{"formula": "BaPd2In3", "sg": "Cmcm", "xc": "r2SCAN meta-GGA", "superconducting gap Δ [meV]": 0.11, "London penetration length [nm]": 68, "superconducting coherence length [nm]": 580, "renormalized Sommerfeld coefficient γ0(1 + λep) [mJ/(K² mol of formula units)]": 12, "density of states at the Fermi level for both spins [per eV per atom]": 0.54, "ħΩ_p [eV]": 3.6}
{"formula": "LaRh2P2", "sg": "P4/nmm", "xc": "r2SCAN meta-GGA", "superconducting gap Δ [meV]": 0.18, "relative variation of the superconducting energy gap Δ [%]": 70, "London penetration length [nm]": 73, "superconducting coherence length [nm]": 290, "renormalized Sommerfeld coefficient γ0(1 + λep) [mJ/(K² mol of formula units)]": 8.7, "density of states at the Fermi level for both spins [per eV per atom]": 0.50}
{"formula": "η-Ti3N2", "xc": "r2SCAN meta-GGA", "superconducting gap Δ [meV]": 0.018, "London penetration length [nm]": 80, "superconducting coherence length [nm]": 2700, "renormalized Sommerfeld coefficient γ0(1 + λep) [mJ/(K² mol of formula units)]": 5.5, "density of states at the Fermi level for both spins [per eV per atom]": 0.35, "ħΩ_p [eV]": 2.8}
{"formula": "Nb3Rh", "sg": "Pm-3n", "xc": "r2SCAN meta-GGA", "superconducting gap Δ [meV]": 0.082, "London penetration length [nm]": 61, "superconducting coherence length [nm]": 800, "renormalized Sommerfeld coefficient γ0(1 + λep) [mJ/(K² mol of formula units)]": 6.7, "density of states at the Fermi level for both spins [per eV per atom]": 0.50, "ħΩ_p [eV]": 3.9}